Computed values

We ran r²SCAN+rVV10 with HSE06 band edges on the cubic HfN (100)/tetragonal CuPN₂ (101) interface (remark: this method failed a lab check: a barrier's change between two metals on one substrate) and found that its Schottky barrier height for electrons is 1.81 eV and its Schottky barrier height for holes is 1.48 eV.
We ran r²SCAN+rVV10 shifted to the HSE06 gap on Cs5RuO4F2 (Amm2) and found that its long-wavelength refractive index is 1.74, its optical dielectric constant is 3.02, its refractive index at 589 nm is 1.79, its Δn (long-wavelength limit) is 0.009, its birefringence value (Δn) at λ = 589 nm is 0.023 and its direct absorption edge (α = 1 μm⁻¹) is 2.74 eV.
When electrons in Na₂S₅ (Pnma) is calculated with HSE06 + SOC, the peak relaxation-time-normalized power factor at room temperature is 15 ×10¹⁰ W/(m K² s), the peak relaxation-time-normalized power factor at 600 K is 28 ×10¹⁰ W/(m K² s) and the peak relaxation-time-normalized power factor at 900 K is 32 ×10¹⁰ W/(m K² s).
When Co₃Fe₂Pt₃ (Pmmm) is calculated with r2SCAN, the ωp is 5.64 eV, the Fermi-surface rms average of vF is 5.92 ×10⁵ m/s, the λ × ρ0 is 11.4 ×10⁻¹⁶ Ω m², the lowest plasma frequency ωp is 5.37 eV, the maximum Drude plasma frequency is 5.88 eV and the ρλ along the most favorable axis is 9.75 ×10⁻¹⁶ Ω m².
We ran r2SCAN on a random alloy of Ru0.25Ge0.75O2 (P42/mnm) and found that its mixing enthalpy is 18.6 meV/atom, its Ω (regular solution model) is 0.297 eV per shared site, its crystal density is 6.41 g/cm^3 and its departure of the cell volume from Vegard's law (positive if larger) is 0.6 %.
We ran r2SCAN on MnTi₂W₂ (I4/mmm) and found that its average interband dielectric loss factor ε″ over the 800–2500 nm band is 36.
When the neutral Sb vacancy (V_Sb) (site 2 of 3) in AsGa₆Sb₅ (R3) (24-atom cell, chemical potentials of the pure elements) is calculated with r2SCAN, the formation enthalpy is 2.89 eV.
When the (112) surface of Zr2Pt2GaBi (I-42d) (ending in GaBi over Pt, from the bulk band edges) is calculated with HSE06, the surface electron affinity χ is 3.92 eV.
When In₃LaZn (I-4m2) is calculated with r2SCAN, the real dielectric function ε1(633 nm) is -3.0 and the absorptive part ε2 of the complex permittivity for 633 nm light is 30.
When the (10-10) surface of IrF3 (R-3c) (ending in IrF3 over IrF3, from the bulk band edges) is calculated with r2SCAN, the surface electron affinity χ is 4.78 eV.
We ran r2SCAN on a substitutional P impurity at the Se site (P_Se) (site 2 of 3) in CdMg₂Se₃ (Cc) (substitution level 1/18) and found that its total spin moment per cell is 1 Bohr magnetons and its maximum local spin moment is 0.453 Bohr magnetons.
When CuGa₂NiRh₄ (P4/mmm) is calculated with r2SCAN, the logarithmic volume derivative of the magnetic moment is 1.00 and the bulk modulus under hydrostatic loading is 218 GPa.